Task: estimate the r²SCAN result for TiTa3Nb [C2/m].
Answer: G-modulus 50.0 GPa, Young's modulus 137 GPa, lateral contraction ratio ν 0.37, volumetric mass density 12.7 g/cm³ and modulus of hydrostatic compression 176 GPa

Task: estimate the r2SCAN+rVV10 result for LiMgPtSn [F-43m].
Answer: G-modulus 48 GPa and Young's modulus 124 GPa

Task: estimate the r²SCAN result for Ta2CrMn3 [R-3m].
Answer: G-modulus 120 GPa, Young's modulus 289 GPa, lateral contraction ratio ν 0.20, volumetric mass density 11.6 g/cm³, modulus of hydrostatic compression 162 GPa and universal anisotropy 0.09

Task: estimate the r²SCAN result for SrPdAuSi2 [I-4m2].
Answer: G-modulus 47.6 GPa, Young's modulus 124 GPa, lateral contraction ratio ν 0.30, volumetric mass density 7.77 g/cm³, modulus of hydrostatic compression 101 GPa and universal anisotropy 0.29